r²SCAN run on CoGaAl [F-43m] finished: magnetic moment = 0.00 μB per atom
HSE run on monoclinic Ca2ScMoO6 [P21/c], (001) surface plane, 2 O termination above ScMo, from the bulk band edges finished: VBM depth below vacuum = 4.58 eV
r²SCAN run on Fe8Al2Si [C2/m] finished: ρλ along the worst axis = 12.7 ×10⁻¹⁶ Ω m², spin polarisation of the current = 75 %
r²SCAN run on monoclinic Y2GaGe [P21/m] finished: bulk modulus B_0 = 80 GPa
DD-RSH-CAM run on alpha-La2WO6, oxygen vacancy, site 2a at 0 0.01 0.54 (remark: further charges may be stable) finished: double donor level (2+/+) above E_v = 4.14 eV, double donor level (2+/+) below E_c = 1.47 eV
GGA-PBEsol run on tetragonal CaCu2Zn2 [I4/mmm] finished: wavenumber of the lowest-lying optical phonon at the Brillouin zone centre (negative if imaginary) = 103.2 cm-1
r²SCAN run on CaHf5N6 [C2/m] finished: λ at the reflectance dip = 410 nm, minimum reflectance of the dip = 5 %
r2SCAN+U run on rhombohedral Rb2Np3HfO12 [R-3m] finished: calculated band gap E_g = 2.34 eV
r2SCAN+rVV10 with HSE06 band edges run on PtS2/PtSSe van der Waals heterostructure (remark: this method failed a lab check: barrier for holes) finished: E_v(bottom layer) - E_v(top layer) = 0.799 eV
AM05 run on cubic Ta2WIr [Fm-3m] finished: formation energy from the elements = -0.29 eV atom⁻¹
LDA run on orthorhombic MgZr3Au2NiAl2 [Amm2] finished: DOS near E_F (about ±0.2 eV) = 0.647 states/eV per atom
r2SCAN+U+rVV10 shifted to the HSE06 gap run on monoclinic MnAuBr6 [C2/m] finished: principal refractive index at 589 nm (31° from a) = 1.75, RI at 589 nm (along b) = 3.63, n (λ = 589 nm, E at 20° to c) = 3.85